r²SCAN with HSE06 band edges predicts that Te on Mo's site in Zn2MoO4(TeO3) in P21 (in the growth that favours it most) (remark: further charges may be stable) has a formation energy with the Fermi level at midgap of 1.17 eV.
r²SCAN with HSE06 band edges predicts that interstitial O in 2H-YCuO2 in P63/mmc (in the growth that favours it most) (remark: further charges may be stable) has a formation energy with the Fermi level at midgap of 0.29 eV.